Computed values

When SrLaNpO6 in P-31c is calculated with r2SCAN, the volume of the unit cell (Z = 2) is 293.9 Å³.

We ran r2SCAN on LaPbO2Br in I4mm and found that its volume of the unit cell is 222.6 Å³ and its number of formula units Z is 2.

When AgCuF3 in P4/mbm is calculated with r2SCAN, the volume of the unit cell is 121.1 Å³ and the number of formula units Z is 2.

We ran r²SCAN+rVV10 on Cs2CrSe2S in C2/c and found that its volume of the unit cell is 778.8 Å³ and its number of formula units Z is 4.

When AgCuNiSn in F-43m is calculated with PBE, the volume of the unit cell (16 atoms) is 247.2 Å³.

When BaBi2O6 in P-31m is calculated with HSE06, the volume of the unit cell (9 atoms) is 155.9 Å³ and the volume per atom is 17.32 Å³.

When Sr3ScP3 in Pnma is calculated with r²SCAN+rVV10, the volume of the unit cell is 774.2 Å³ and the number of atoms in the cell is 28.

We ran r2SCAN on B13P2 in R-3m and found that its volume of the unit cell (hexagonal axes, 45 atoms) is 403.9 Å³.

We ran PET-OMat-S+D3(BJ) (machine-learned potential) on Be2AsI in P3m1 and found that its volume of the unit cell (Z = 1) is 83.39 Å³ and its volume per atom is 20.85 Å³.

We ran SevenNet-l3i5 (machine-learned potential) on La5AlO9 in P3m1 and found that its volume of the unit cell (Z = 1) is 232.1 Å³.

We ran PET-MAD-S 1.6 (machine-learned potential) on CuAu-ordered GaInP2 in P-4m2 and found that its volume of the unit cell is 91.47 Å³ and its number of atoms in the cell is 4.

When Cs5CuSb2 in R-3m is calculated with PET-MAD-S 1.6 (machine-learned potential), the volume of the unit cell (hexagonal axes, 24 atoms) is 1048 Å³ and the volume per atom is 43.67 Å³.

We ran r2SCAN on BaLa5Ir3 in C2/m and found that its volume of the unit cell (36 atoms) is 1268 Å³.

We ran r2SCAN on TaNiP in P-6m2 and found that its volume of the unit cell is 39.56 Å³ and its number of atoms in the cell is 3.

We ran PET-OMat-S (machine-learned potential) on MoSbF6 in P-3 (remark: not the ground state) and found that its volume of the unit cell is 437.9 Å³ and its number of atoms in the cell is 24.

We ran PBEsol on ordered Ta0.5Nb0.5C in P-6m2 and found that its volume of the unit cell is 51.46 Å³ and its number of atoms in the cell is 4.

When ordered Ta1.5Nb1.5Ge in R32 is calculated with PBE, the volume of the unit cell (hexagonal axes, 24 atoms) is 417.1 Å³.

When BaHfAs2O8 in P-3 is calculated with rMS-RPBEl, the volume of the unit cell is 199.6 Å³ and the number of atoms in the cell is 12.

We ran PBEsol on TlInSn2Bi2 in Pc and found that its volume of the unit cell (12 atoms) is 340.0 Å³ and its volume per atom is 28.33 Å³.

We ran PBEsol on Cr2CN in Ama2 and found that its volume of the unit cell is 255.0 Å³ and its number of formula units Z is 8.

We ran r2SCAN on Ni3RhIr in P-1 and found that its volume of the unit cell is 121.5 Å³ and its number of formula units Z is 2.

When LiZrCoPb in F-43m is calculated with PET-OMat-S (machine-learned potential), the volume of the unit cell (16 atoms) is 261.8 Å³.

When SrCuScTe3 in Cmcm is calculated with r²SCAN+rVV10, the volume of the unit cell is 660.0 Å³ and the number of formula units Z is 4.

We ran PET-OMAD-S (machine-learned potential) on orthorhombic PtSi and found that its volume of the unit cell is 119.0 Å³ and its number of formula units Z is 4.